| compound | space group | case | theory | result |
|---|---|---|---|---|
| Co2 Si1 Ti1 | Pnma | (101)-oriented surface | r2SCAN meta-GGA | work function 3.80 eV |
| O7 Sr1 Ta2 Tl2 | I4/mmm | - | r2SCAN meta-GGA | electron mass (in the ab plane) 0.32 m_e |
| La2FePdO6 | C2/m | - | r2SCAN+U | elastic constant (C11) 228 GPa; elastic constant (C12) 120 GPa; elastic constant (C13) 142 GPa; elastic constant (C22) 261 GPa; elastic constant (C23) 114 GPa; elastic constant (C33) 241 GPa |
| P63/mmc CrSb(10-10) grown on Fm-3m CrN(100) | - | - | r2SCAN+rVV10 | shortest distance across 2.20 Å; interface dipole 1.14 eV |